Computed values

1. amorphous tin indium zinc oxide (Sn<sub>0.68</sub>In<sub>0.16</sub>Zn<sub>0.16</sub>O<sub>1.76</sub>): r2SCAN+rVV10 (remark: a learned potential made the glass) average BEC of In 3.35 e, average BEC of O -2.09 e, average BEC of Sn 4.08 e, average BEC of Zn 2.22 e
2. a-Si<sub>0.696</sub>C<sub>0.217</sub>N<sub>0.087</sub>:H (8 at.% H, density 2.433 g/cm³): r2SCAN+rVV10 (remark: a learned potential made the glass) average BEC of C -3.05 e, average BEC of H -0.58 e, average BEC of N -3.22 e, average BEC of Si 1.44 e